Computed values

| Crystal | Space group | Case | Theory | Result |
|---|---|---|---|---|
| Hf-V-Pt compound Hf2VPt | P4/mmm, #123 | - | PBEsol | ρλ figure of merit for basal-plane transport 7.370 10⁻¹⁶ Ω m²; product of resistivity and electron mean free path along the c direction 12.05 10⁻¹⁶ Ω m² |
| alpha-Ta | - | ε_biax = -0.5% in the (111) plane | MS-B86bl | ρλ figure of merit for basal-plane transport 4.135 10⁻¹⁶ Ω m²; product of resistivity and electron mean free path along the c direction 4.105 10⁻¹⁶ Ω m²; ΔE vs. the undeformed cell 0.771 meV atom⁻¹; mean in-plane stress σ∥ (positive = tensile) -1.385 GPa |